## cubic ScRhPtSn (F4̄3m)
r2SCAN meta-GGA results
reflectance (450 nm): 40 %
reflectance (550 nm): 38 %
reflectance (633 nm): 40 %
reflectance (650 nm): 40 %